Compound	Space group	Case	Method	Remark	Result
CoNiPd2Te6	No. 146	-	r2SCAN meta-GGA	-	Weiss temperature 137 K
Ag3Te4V	No. 215	+2% biaxial strain in the (110) plane, other dimensions held	HSE06 hybrid DFT	-	calculated energy gap 1.32 eV
La3S3Se	No. 148	-	r2SCAN+rVV10	-	interband part of Im ε(ω) at a photon energy of 0.5 eV 9.1; interband part of Im ε(ω) at a photon energy of 0.75 eV 6.5; interband part of Im ε(ω) at a photon energy of 1 eV 3.0; interband part of Im ε(ω) at a photon energy of 1.25 eV 3.0; interband part of Im ε(ω) at a photon energy of 1.5 eV 1.6; interband part of Im ε(ω) at a photon energy of 2 eV 1.1
ZrSe2	R-3m	holes	r2SCAN + SOC	The undoped crystal's own electrons and holes change the coefficient by 10 μV/K or more up to 10¹⁹ per cm³ at 600 K and up to 10¹⁹ at 900 K, and the second set's often at heavier doping and lower temperature too. Those values, of which some even have their sign reversed, hang on the gap, and on giving electrons and holes the same relaxation time. r2SCAN usually makes a gap too narrow. HSE06 gives these bands a gap of 0.71 eV	Seebeck coefficient (1e+18 cm⁻³ doping, 900 K) -22 μV K⁻¹; Seebeck coefficient (1e+19 cm⁻³ doping, 900 K) 124 μV K⁻¹; Seebeck coefficient (1e+20 cm⁻³ doping, 900 K) 237 μV K⁻¹; Seebeck coefficient (1e+21 cm⁻³ doping, 900 K) 97 μV K⁻¹
Ge substituting for Si at the PtSi(001)/Si(001) interface	-	0.84×10¹⁴ per cm²	r2SCAN meta-GGA	an idealized interface; this method failed its lab check	segregation energy from bulk Si -0.12 eV; segregation energy from bulk PtSi -0.58 eV; solute partitioning energy from silicon into PtSi 0.46 eV
P-3m1 Ce2N2Se(01-11) on Fm-3m MgSe(100)	-	-	r2SCAN+rVV10	-	work of separation (WoS) 1.06 J/m^2; shortest interatomic distance across the interface 2.14 Å; interface dipole barrier -0.259 eV
Cl4Cs2OSe	No. 63	-	r2SCAN+rVV10	-	E_hull 22 meV atom⁻¹; cohesive energy of the solid 3.07 eV/atom; density 3.39 g cm⁻³
AsBeGaTe	No. 31	-	r2SCAN+rVV10	-	shear elastic modulus 33 GPa; Young modulus 76 GPa
BiNa2S2ScSe2	No. 10	-	r2SCAN meta-GGA	-	m_h* (harmonic average over directions) 0.443 m₀
DySiTi	No. 129	-	r2SCAN meta-GGA	-	plasma frequency 2.45 eV; root-mean-square Fermi velocity 3.43 ×10⁵ m/s; ρ·λ 29.4 ×10⁻¹⁶ Ω m²; minimum unscreened plasma frequency 0.47 eV; ω_p,max 2.99 eV; ρλ product along the best axis 20.1 ×10⁻¹⁶ Ω m²
C3In2Zr5	No. 166	-	r2SCAN meta-GGA	-	density 6.90 g cm⁻³; energy above the convex hull of competing phases 0 meV atom⁻¹; cohesive energy of the solid 6.48 eV/atom; electronic DOS g(E_F) 0.24 per eV per atom
N3OTi4	No. 221	-	r2SCAN meta-GGA	-	CIELAB lightness L* 92; color coordinate a* -2; b* (CIELAB color) 19; colour coordinate C* (CIELAB) 19
Mg2PtO4	Imma	-	HSE06 hybrid DFT	-	calculated minimum direct energy gap 2.90 eV; calculated band gap with SOC 2.96 eV; calculated SOC-corrected minimum direct gap 2.96 eV
B2Ca3Ni7	No. 166	electrons as charge carriers	r2SCAN + SOC	The undoped crystal's own electrons and holes change the coefficient by 10 μV/K or more up to 10²¹ per cm³ at 300 K, up to 10²¹ at 600 K and up to 10²¹ at 900 K, and the second set's often at heavier doping and lower temperature too. Those values hang on the overlap, and on giving electrons and holes the same relaxation time. r2SCAN can close a real gap. HSE06 gives these bands no gap	highest power factor normalised by the relaxation time at 300 K 9.0 ×10¹⁰ W/(m K² s); highest power factor normalised by the relaxation time at 600 K 13 ×10¹⁰ W/(m K² s); highest power factor normalised by the relaxation time at 900 K 8.7 ×10¹⁰ W/(m K² s)
Hf2Co3Ir	R-3m	-	r2SCAN meta-GGA	-	R(450 nm) 57 %; R(550 nm) 59 %; R(633 nm) 60 %; R(650 nm) 60 %
BaCl2O6	No. 43	N atom occupying an O lattice site (site 2 of 3), 1 in 24	DD-r2SCANH	doubtful	calculated widest band gap in the vicinity of the Fermi level 5.781 eV
C10H12CuN6S2	No. 14	-	r2SCAN+rVV10	-	effective density of states at the valence band edge at 300 K 2.1e+20 per cm³; energy separation to the next valence band of the same spin 0.00 eV; absolute VBM↑–VBM↓ separation 0.16 eV
BaPuO2	R-3m	-	r2SCAN+U	-	Ba-5d N(E_F) per eV per Ba atom 0.66; Pu-6d N(E_F) per eV per Pu atom 0.21; Pu-5f N(E_F) per eV per Pu atom 0.31; O-2p N(E_F) per eV per O atom 0.021
AuRb2S4Sb	No. 57	-	r2SCAN+rVV10	-	density 4.27 g cm⁻³
AgBiC2O6	No. 15	-	r2SCAN shifted to the HSE06 gap + SOC	-	n_∞ 1.91; optical dielectric constant 3.63; index of refraction at 589 nm 1.95; static electronic birefringence 0.173; birefringence Δn at 589 nm 0.195; reciprocal dispersive power 26
AgMg2O6Pu	No. 146	-	r2SCAN meta-GGA	-	ab-plane hole mass 9.6 m₀; hole eff. mass (c direction) 7.3 m₀
K3Ag2SnCl9	P-3m1	-	r2SCAN+rVV10	-	nearest-neighbour Sn–Cl distance 2.47 Å; nearest-neighbour Ag–Cl distance 2.58 Å; nearest-neighbour K–Cl distance 3.18 Å
PbRe2O8	P31m	-	r2SCAN meta-GGA	-	mean Pb on-site force constant 70 N/m; mean Re on-site force constant 1252 N/m; mean O on-site force constant 300 N/m
Ca2SnS4	Cmmm	at 600 K	r2SCAN+rVV10	-	frequency below which phonons contribute 50% of κ_L 63 cm-1; frequency below which phonons contribute 90% of κ_L 177 cm-1